First-principles data

Calculations on interstitial Hf in Hf3ZrO8 in I-42m with r²SCAN with HSE06 band edges (remark: further charges may be stable) yield a N_unpaired (q = +4) of 0.00, a N_unpaired (q = +2) of 0.00, a N_unpaired (q = +1) of 1 and a N_unpaired (q = 0) of 0.00.
Calculations on a gold-site vacancy (V_{Au}) in monoclinic Au2(Se2O5)(SeO3)2 in C2/c (4c (0.25, 0.25, 0)) with r²SCAN with HSE06 band edges (remark: further charges may be stable) yield a N_unpaired (q = +2) of 1, a N_unpaired (q = +1) of 0.00, a N_unpaired (q = -1) of 0.00, a N_unpaired (q = -2) of 1 and a N_unpaired (q = -3) of 0.00.